Calculations on RhPtSi (Pnma, no. 62) with r2SCAN meta-GGA yield a cell volume (Z = 4) of 166.6 Å³ and a volume per atom of 13.88 Å³.
Calculations on Pa2VO6 (Pnnm, no. 58) with r2SCAN meta-GGA yield a cell volume (Z = 2) of 269.8 Å³.
With r2SCAN meta-GGA, we obtain for Ir5Ni3Ge4 (Pmm2, no. 25) a cell volume of 162.8 Å³ and a number of atoms in the cell of 12.
Calculations on Heusler YCu2In with DFT (PBEsol) yield a cell volume (Z = 4) of 279.7 Å³.
Calculations on Mo2S3Te (P-3m1, no. 164) with PBE+D3(BJ) yield a cell volume of 226.3 Å³ and a number of formula units Z of 2.
With r2SCAN meta-GGA, we obtain for BaV2F6 (P63/mcm) a cell volume (18 atoms) of 289.3 Å³.
With HSE06+D3, we obtain for Ca2MgBe2P2S2 (P-3m1, no. 164) a cell volume (9 atoms) of 153.2 Å³.
With PET-OMat-S (machine-learned potential), we obtain for DyPdBi (F-43m) (remark: not the ground state) a cell volume of 304.7 Å³ and a number of atoms in the cell of 12.
Calculations on TiSeI (P3m1) with r2SCAN+rVV10 yield a cell volume (3 atoms) of 79.41 Å³ and a volume per atom of 26.47 Å³.
Calculations on (H3O)Cl·2H2O (Cc, no. 9) with r2SCAN+rVV10 yield a cell volume (44 atoms) of 406.1 Å³.
Calculations on Cd5S4Se (R3m, no. 160) with PW91 yield a cell volume (hexagonal axes) of 788.7 Å³ and a number of formula units Z of 3.
With DFT (PBE), we obtain for Hf3CN (R-3, no. 148) a cell volume (hexagonal axes) of 434.0 Å³, a number of formula units Z of 6 and a volume per atom of 14.47 Å³.